Simulation summary

SrZn2MoN4 in P41212 by r²SCAN => density 5.54 g/cm³, energy above competing phases 30 meV/atom, cohesive energy 4.27 eV/atom
HfCoGe in Pnma by r²SCAN => density 11.35 g/cm³, energy above competing phases -75 meV/atom, cohesive energy 5.62 eV/atom, states at Fermi level 0.41 per eV per atom
MgScAlO4 in P2/m by r²SCAN => density 3.54 g/cm³, cohesive energy 6.35 eV/atom
La2Te5 in Cmcm by r2SCAN+rVV10 => density 6.77 g/cm³, energy above competing phases 0 meV/atom, cohesive energy 4.42 eV/atom, states at Fermi level 0.18 per eV per atom
BiSbSiO5 in P21 by r²SCAN => density 5.27 g/cm³, energy above competing phases 72 meV/atom, cohesive energy 4.91 eV/atom
Y2Cu3As4 in P4/nmm by r2SCAN+rVV10 => density 6.97 g/cm³, energy above competing phases 8 meV/atom, cohesive energy 4.54 eV/atom, states at Fermi level 0.20 per eV per atom
Ba3Fe2Sc2P2O5 in I4/mmm by r²SCAN => density 5.27 g/cm³, energy above competing phases -10 meV/atom, cohesive energy 5.69 eV/atom
a-GeAsSeS (atomic ratio Ge:As:Se:S = 21:22:51:6) by r2SCAN+rVV10 (remark: a learned potential made the glass) => density 4.24 g/cm³
ordered Hf0.5Zr0.5C in P-3m1 by r²SCAN => density 9.562 g/cm³, mean distance to the nearest neighbour 2.328 Å, lattice constant a 3.309 Å, lattice constant c 21.52 Å
Pb2GeS3 in Amm2 by r²SCAN => density 6.615 g/cm³, mean distance to the nearest neighbour 2.585 Å, lattice constant a 12.44 Å, lattice constant b 4.061 Å, lattice constant c 11.59 Å, mean distance from the Ge site to its first shell of neighbours 2.316 Å
LiMo2N3 in P6322 by r²SCAN => density 6.95 g/cm³, energy above competing phases -130 meV/atom, cohesive energy 5.33 eV/atom
amorphous Ge40Si7Se53 by a learned potential => density 4.387 g/cm³, number density 36.254 atoms/nm³, mean coordination 2.954
amorphous Al88Nb7Ti5 oxide by r2SCAN+rVV10 (remark: a learned potential made the glass) => density 3.408 g/cm³, Young's modulus 148.609 GPa, mean coordination of the cations 4.748, mean bond length 1.833 Å, formation energy -3.193 eV/atom
MnFe2Pd in I4/mmm by GGA-PBEsol (remark: not the ground state) => density 8.884 g/cm³, mean distance to the nearest neighbour 2.526 Å, lattice constant a 3.573 Å, lattice constant c 7.997 Å, mean distance from the Pd site to its 12 nearest neighbours 2.629 Å
Mn5GeSi2 in Amm2 by r2SCAN+rVV10 => density 6.48 g/cm³, energy above competing phases 8 meV/atom, cohesive energy 4.21 eV/atom, states at Fermi level 0.33 per eV per atom
Li2BaIr in Cmcm by optB86b-vdW => density 6.34 g/cm³, energy above competing phases 130 meV/atom, states at Fermi level 0.44 per eV per atom